Simulation summary

Formula  Symmetry  Theory  Result
ScRh₂NiB  P4/mmm, No. 123  MS0  unit-cell volume (Z = 1) 64.60 Å³
Mg₂SSe  R3m, No. 160  PBE  unit-cell volume (hexagonal axes, 12 atoms) 299.4 Å³; volume per atom 24.95 Å³
Zr₂CN  Pm, No. 6  PBEsol  unit-cell volume (16 atoms) 196.5 Å³
Ag₈Pb  I4/mmm, No. 139  GFN1-xTB (tight binding)  unit-cell volume (18 atoms) 347.7 Å³